Crystal & Symmetry & System & Theory & Remark & m$_e$* [m_e] \\
\hline
Bi2SSe2 & C2/m & - & AM05 & doubtful & 0.15 \\
Cd$_6$TeS$_4$Se & Cm & - & LDA & - & 0.07 \\
ordered SnS$_{0.2}$Se$_{0.4}$Te$_{0.4}$ & R3m & - & HISS & - & 0.26 \\
Li4Sr3P4 & Immm & - & r²SCAN & - & 0.55 \\
CsHg$_3$Br$_7$ & C2/m & - & r2SCAN+rVV10 & - & 0.42 \\
Li2SrGeSe4 & I-42m & at 1 GPa & r²SCAN & - & 0.38 \\
C$_{12}$H$_{15}$ClN$_2$O$_5$ & P-1 & - & r2SCAN+rVV10 & - & 23.00 \\
ordered Ga$_{0.5}$Al$_{0.5}$BP$_2$ & P3m1 & - & r²SCAN & - & 0.39 \\
MgIn2SiO6 & R3 & - & r²SCAN & - & 0.31 \\
ordered AlP$_{0.2}$As$_{0.4}$Sb$_{0.4}$ & I-4m2 & in the Ga$_5$PAs$_2$Sb$_2$ lattice & WC & - & 0.19 \\
TlAu$_3$O$_6$ & C2/m & - & r2SCAN+rVV10 & - & 1.40 \\
K$_2$IrBr$_2$F$_4$ & C2/m & - & r²SCAN & - & 50.00 \\
SrPb$_2$SnTe$_3$S & Pm & -2% uniaxial strain parallel to [100] & HLE17 & - & 0.36 \\
ordered Cd$_{0.2}$Hg$_{0.4}$Zn$_{0.4}$Se & R3m & - & r2SCAN+D4 & - & 0.04 \\
C$_{10}$H$_{16}$ClNO & P2$_1$ & - & r2SCAN+rVV10 & - & 2.40 \\
titanite-type CaGe$_2$O$_5$ & C2/c & biaxial ε$_∥$ = +2.4%, (100) plane & PBEsol & - & 0.32 \\
ZnVO$_3$ & Cmcm & - & r2SCAN+U & - & 2.30 \\
Ca$_4$NpN$_4$ & C2/m & - & r²SCAN & - & 3.30 \\
RbCu2TaSe4 & Ama2 & - & r2SCAN+rVV10 & - & 1.90 \\
ordered Y$_2$S$_{0.5}$Se$_{2.5}$ & C2/m & - & EV93 & - & 0.45 \\
ordered NaAl$_{0.5}$Ga$_{0.5}$Se$_2$ & I-4 & - & r²SCAN & - & 0.25 \\
Cs3Cu2Cl5 & Pnma & - & r2SCAN+rVV10 & - & 0.43 \\
Sn2O3 & R-3 & - & r2SCAN+rVV10 & - & 1.00 \\
ordered AgI$_{0.75}$Br$_{0.25}$ & I-42m & - & PBEsol & - & 0.16 \\
Rb4KH5 & Immm & - & r2SCAN+rVV10 & - & 0.53 \\
CaC4O4 & I41/amd & +1.6% uniaxial strain along [100], other dimensions held & TM & - & 2.23 \\
Zn2CsAsH2 & Cmcm, no. 63 & - & r²SCAN & - & 0.55 \\
C$_{18}$H$_{17}$NO$_4$ & P2$_1$ & - & r2SCAN+rVV10 & - & 9.50 \\
Cd3Mg4S6Se & R3m & - & r²SCAN & - & 0.23 \\
AgGaSeS & Cc & - & r2SCAN+rVV10 & - & 0.15 \\
magnesium metaphosphate & P-31m & - & LDA & - & 0.44 \\
Hf$_3$SnS$_8$ & P2/m & ultrathin sheet, 2 monolayers & rVV10 & - & 0.33 \\